Simulation summary

SrInF5 in C2/c | r2SCAN | absolute value of the nuclear quadrupole coupling constant of indium 94.0 MHz | maximum indium nuclear quadrupole resonance (NQR) frequency 15.0 MHz
NaBaPaO4 in Imma | r2SCAN | absolute value of the nuclear quadrupole coupling constant of barium 28.4 MHz | maximum barium nuclear quadrupole resonance (NQR) frequency 14.3 MHz | Pa-site Vzz 56.7 ×10²¹ V/m² | quadrupole asymmetry parameter for protactinium 0.70
LaRhCuZn in R3m | r2SCAN | absolute value of the nuclear quadrupole coupling constant of zinc 24.2 MHz | maximum zinc nuclear quadrupole resonance (NQR) frequency 7.27 MHz
CsGeTaSe5 in P-1 | r2SCAN+rVV10 | absolute value of the nuclear quadrupole coupling constant of germanium 20.6 MHz | maximum germanium nuclear quadrupole resonance (NQR) frequency 3.31 MHz | Ta-site Vzz 5.49 ×10²¹ V/m² | quadrupole asymmetry parameter for tantalum 0.31 | absolute value of the nuclear quadrupole coupling constant of tantalum 421 MHz | maximum tantalum nuclear quadrupole resonance (NQR) frequency 89.3 MHz
BiAsO3 in P21/c | r2SCAN | absolute value of the nuclear quadrupole coupling constant of arsenic 186 MHz | maximum arsenic nuclear quadrupole resonance (NQR) frequency 93.7 MHz
CrSb2 (chromium diantimonide) in Pnnm | r2SCAN | absolute value of the nuclear quadrupole coupling constant of antimony 377 MHz | maximum antimony nuclear quadrupole resonance (NQR) frequency 113 MHz
HfPdGe in P-62m | r2SCAN | absolute value of the nuclear quadrupole coupling constant of palladium 54.6 MHz | maximum palladium nuclear quadrupole resonance (NQR) frequency 15.1 MHz
CsSrVI6 in C2 | r2SCAN+U+rVV10 | absolute value of the nuclear quadrupole coupling constant of strontium 16.0 MHz | maximum strontium nuclear quadrupole resonance (NQR) frequency 2.61 MHz | V-site Vzz 6.95 ×10²¹ V/m² | quadrupole asymmetry parameter for vanadium 0.08 | absolute value of the nuclear quadrupole coupling constant of vanadium 8.74 MHz | maximum vanadium nuclear quadrupole resonance (NQR) frequency 1.87 MHz
KNa2PbF8 in P2/m | r2SCAN | absolute value of the nuclear quadrupole coupling constant of sodium 2.97 MHz | maximum sodium nuclear quadrupole resonance (NQR) frequency 1.49 MHz | Pb-site Vzz 9.69 ×10²¹ V/m² | quadrupole asymmetry parameter for lead 0.67
Zr6MnGa2 in P-62m | r2SCAN | absolute value of the nuclear quadrupole coupling constant of gallium 35.8 MHz | maximum gallium nuclear quadrupole resonance (NQR) frequency 17.9 MHz
NiIr2Cu in P4mm | r2SCAN | absolute value of the nuclear quadrupole coupling constant of copper 4.21 MHz | maximum copper nuclear quadrupole resonance (NQR) frequency 2.11 MHz
Pd5CuGe in C2/c | r2SCAN | absolute value of the nuclear quadrupole coupling constant of germanium 33.3 MHz | maximum germanium nuclear quadrupole resonance (NQR) frequency 5.34 MHz
Nb2Ni3Al in P63/mmc | r2SCAN | absolute value of the nuclear quadrupole coupling constant of nickel 4.84 MHz | maximum nickel nuclear quadrupole resonance (NQR) frequency 2.72 MHz | Al-site Vzz -0.62 ×10²¹ V/m² | quadrupole asymmetry parameter for aluminum 0.00 | absolute value of the nuclear quadrupole coupling constant of aluminum 2.20 MHz | maximum aluminum nuclear quadrupole resonance (NQR) frequency 0.661 MHz
Tl2CdTiO4 in Pmn21 | r2SCAN+rVV10 | absolute value of the nuclear quadrupole coupling constant of titanium 12.6 MHz | maximum titanium nuclear quadrupole resonance (NQR) frequency 2.56 MHz
LaCrSb3 (lanthanum chromium triantimonide) in Pbcm | r2SCAN+rVV10 | absolute value of the nuclear quadrupole coupling constant of chromium 1.75 MHz | maximum chromium nuclear quadrupole resonance (NQR) frequency 0.914 MHz
Sr2La2CuMnO8 in C2/m | r2SCAN+U | absolute value of the nuclear quadrupole coupling constant of manganese 24.5 MHz | maximum manganese nuclear quadrupole resonance (NQR) frequency 7.04 MHz
ordered Ba0.5Ca0.5Ga2O4 in Imm2 | r2SCAN | absolute value of the nuclear quadrupole coupling constant of calcium 3.13 MHz | maximum calcium nuclear quadrupole resonance (NQR) frequency 0.660 MHz | Ga-site Vzz 2.28 ×10²¹ V/m² | quadrupole asymmetry parameter for gallium 0.98 | absolute value of the nuclear quadrupole coupling constant of gallium 9.42 MHz | maximum gallium nuclear quadrupole resonance (NQR) frequency 5.41 MHz
La2Co2Al in C2/c | r2SCAN | absolute value of the nuclear quadrupole coupling constant of cobalt 7.99 MHz | maximum cobalt nuclear quadrupole resonance (NQR) frequency 1.61 MHz | Al-site Vzz -1.72 ×10²¹ V/m² | quadrupole asymmetry parameter for aluminum 0.22 | absolute value of the nuclear quadrupole coupling constant of aluminum 6.08 MHz | maximum aluminum nuclear quadrupole resonance (NQR) frequency 1.81 MHz